First-principles data

BaSi4O9 [P321] by derived from HSE06, and from the study of self-trapping (r2SCAN, with the carrier's self-interaction removed), with any spin-orbit correction → calculated band gap (including any spin-orbit correction) minus the self-trapped hole level depth 4.13 eV
beta-lithium orthophosphate [Pmn2_1] by derived from HSE06, and from the study of self-trapping (r2SCAN, with the carrier's self-interaction removed), with any spin-orbit correction → calculated band gap (including any spin-orbit correction) minus the self-trapped hole level depth 5.35 eV
Te24O49 [P1] by derived from HSE06, and from the study of self-trapping (r2SCAN+rVV10, with the carrier's self-interaction removed), with any spin-orbit correction → calculated band gap (including any spin-orbit correction) minus the self-trapped hole level depth 1.51 eV
Zn16(O2)2(OH)15F13 [P1] by derived from HSE06, and from the study of self-trapping (r2SCAN, with the carrier's self-interaction removed), with any spin-orbit correction → calculated band gap (including any spin-orbit correction) minus the self-trapped hole level depth 1.29 eV